Heusler MnCo2Si [Fm-3m], +1% biaxial strain in the (001) plane, other dimensions held | r²SCAN | mean nearest-neighbor separation: 2.434 Å | minimum distance from Mn to its nearest neighbors: 2.434 Å | longest Mn–neighbour distance in the first coordination sphere: 2.434 Å
SiO2(100) [P4_12_12]/hexagonal LaSeF(10-10) junction | r²SCAN+rVV10 | shortest interatomic distance across the interface: 1.58 Å
fcc Pt(111)/cubic ZnS(111)A junction, lattice match 3 | r²SCAN+rVV10 | shortest interatomic distance across the interface: 2.21 Å | interface dipole potential: 0.0161 eV
Ni3IrB2 [C2/m] | r²SCAN | reflectance at 450 nm: 48 % | reflectance at 550 nm: 51 % | reflectance at 633 nm: 56 % | reflectance at 650 nm: 57 %
Zn2Ge2As3P [C2], Li substitutional on Zn, in the growth that favours it most | r²SCAN with HSE06 band edges | defect formation energy E^f for a mid-gap Fermi level: 0.22 eV
pyrite-type manganese ditelluride [Pa-3] | r²SCAN+rVV10 | shear modulus G: 29 GPa | modulus of elasticity in tension: 71 GPa
ordered GeS1.5Se0.5 [Cm] | optB88-vdW | average electron effective mass: 0.56 m_e
HgBeTe2 [I-42d] | r²SCAN+rVV10 | lowest antisite pair formation energy: 0.52 eV
Dy3InS6 [Pnnm] | r²SCAN | average electron effective mass: 0.55 m_e
Hf3Zr2Se10, V substituting for Zr in a sheet, 1 in 4 | HSE06 (remark: doubtful: the moment doesn't fit the electron count, so bands are partly filled on this k-mesh) | calculated largest gap near EF: 0.979 eV | calculated E_LUMO − E_HOMO: 0.000 eV | net μ_spin per cell: 2 Bohr magnetons | highest spin moment of any atom: 1.909 Bohr magnetons
BeInAlS4 [I-4] | r²SCAN | hole effective mass mh* in the (001) plane: 3.2 m_e | hole effective mass along [001]: 2.7 m_e
N3Cl [Cmc21], at 4 GPa | HSE06+D3 | cell volume per atom: 14 Å³/atom
Cu3Ga3SiSe8 [P-4], Sm substitutional on Cu, site 1a at 0 0 0 | r²SCAN with HSE06 band edges (remark: further charges may be stable) | ZPL position for hole capture by a center of charge 0: 1.53 eV | E_rel (h⁺ capture at q = 0): 0.54 eV | average phonon energy ⟨ħω⟩ for hole trapping at a defect of charge 0: 18 meV | Huang–Rhys factor S (lower bound, hole capture, q = 0): 29.9 | classical activation energy for non-radiative capture of a hole by the defect with charge 0: 0.44 eV | luminescence peak if a centre of charge 0 captures a hole radiatively: 0.98 eV
C16H16N2S2 [P-1] | r²SCAN+rVV10 | me* at 25° from the (100) plane normal: 4.4 m_e | electron m* at 19° relative to the c axis: 18 m_e | effective electron mass at 17° to the [1−1−1] direction: 21 m_e
K2Y2SnS6 [C2/m] | r²SCAN+rVV10 | E_hull: 37 meV atom⁻¹ | crystal binding energy relative to isolated atoms: 4.66 eV per atom | calculated density: 3.19 g/cm³ | E_form (SOC): -1.707 eV per atom
La4CoPd [C2/c] | r²SCAN | La–Co nearest-neighbor distance: 2.58 Å | La–Pd nearest-neighbor distance: 2.96 Å
Al4TiO8 [C2/m], N substitutional on O, site 4i at 0.44 0 0.08 | r²SCAN with HSE06 band edges (remark: further charges may be stable) | zero-phonon transition energy for electron capture by the q = 0 defect: 2.12 eV | Franck–Condon shift for electron capture at charge 0: 1.43 eV | mean phonon energy Eph for capture of an electron by the 0 charge state: 73 meV | lower-bound estimate of the Huang–Rhys parameter S for electron trapping in charge state 0: 19.5 | classical barrier for nonradiative electron capture in the 0 charge state: 0.08 eV
Sr2V0.25Cr0.75O4 [I4/mmm], random mixed crystal | r²SCAN+U | mixing enthalpy: -28.4 meV atom⁻¹ | mixing enthalpy interaction parameter: -1.060 eV per shared site | calculated density: 5.28 g/cm³ | volume expansion relative to Vegard's rule: -0.4 %
Th3N4 (thorium(IV) nitride) [R-3m], neutral missing Th atom (6-fold site), 28-atom cell | PBEsol | calculated E_LUMO − E_HOMO: 0.000 eV
γ0-lithium magnesium orthosilicate, negative charge carriers (e⁻) | HSE06 + spin-orbit coupling | Seebeck coefficient α for a doping density of 1e+18/cm³ at 900 K: -550 μV K⁻¹ | Seebeck coefficient α for a doping density of 1e+19/cm³ at 900 K: -354 μV K⁻¹ | Seebeck coefficient α for a doping density of 1e+20/cm³ at 900 K: -170 μV K⁻¹
La2Pd3PtAl4 [P-4m2] | r²SCAN | Pd–Al nearest-neighbor distance: 2.52 Å | Pt–Al nearest-neighbor distance: 2.52 Å | La–Pd nearest-neighbor distance: 3.34 Å
Al7P5Sb2 [R3m] | SevenNet-0 (machine-learned potential) | lowest zone-centre optic mode frequency (negative when imaginary): 33.21 cm-1
BaSc2Si3O10 [P2_1/m], Al substitutional on Si, site 2e at 0.43 0.25 0.01, in the growth that favours it most | r²SCAN with HSE06 band edges (remark: further charges may be stable) | E_form at the VBM (q = 0): 1.93 eV | E_form at the VBM (q = -1): 3.23 eV
high-pressure cubic palladium(II) fluoride | r²SCAN | hydrostatic pressure coefficient of the energy gap: -6.4 meV/GPa | calculated volume deformation potential of the band gap aV: 0.74 eV | calculated rate of change of the minimum vertical gap with the natural logarithm of volume: 0.42 eV | log-log slope of magnetic moment versus volume: 0.18 | modulus of hydrostatic compression: 116 GPa
Ca2Pd4As3P [P-4m2] | r²SCAN | mean atoms-in-molecules (AIM) basin volume for Ca: 13.9 Å3 | mean atoms-in-molecules (AIM) basin volume for Pd: 19.6 Å3 | mean atoms-in-molecules (AIM) basin volume for As: 20.6 Å3 | mean atoms-in-molecules (AIM) basin volume for P: 18.9 Å3
τ-MnAl [P4/mmm] | r²SCAN | real part of the dielectric constant at a wavelength of 633 nm: -0.26 | imaginary part of the relative permittivity at 633 nm: 18
RuAsO4 [I4_1md] | r²SCAN | ε2 at 3 eV excluding the intraband (Drude) term: 4.9 | ε2 at 5 eV excluding the intraband (Drude) term: 2.9
Ti3Ag3Ni2 [R-3m] | SevenNet-l3i5 (machine-learned potential) | E_form: 0.1 eV per atom
AlSCl [P3m1], 2D sheet, 2 layers | r²SCAN | calculated bandgap: 2.6 eV
Cr3Rh [Pm-3n] | r²SCAN | phonon free energy at 50 K: 35 meV atom⁻¹ | phonon free energy at 100 K: 32 meV atom⁻¹ | phonon free energy at 200 K: 17 meV atom⁻¹ | phonon free energy at 298 K: -8 meV atom⁻¹ | phonon free energy at 600 K: -130 meV atom⁻¹ | phonon free energy at 1000 K: -350 meV atom⁻¹
Ca4OS3 [Pmn21] | HSE06 | lowest zone-centre optic mode frequency (negative when imaginary): 48.46 cm-1
Pb2CeMnO6 [C2/m] | r²SCAN+U | n(Ce 4f) per atom summed over filled states: 0.9 | occupied Ce 4f band centre relative to the VBM: -1.98 eV | n(Mn 3d) per atom summed over filled states: 4.8 | occupied Mn 3d band centre relative to the VBM: -4.13 eV | n(O 2p) per atom summed over filled states: 4.8 | occupied O 2p band centre relative to the VBM: -2.56 eV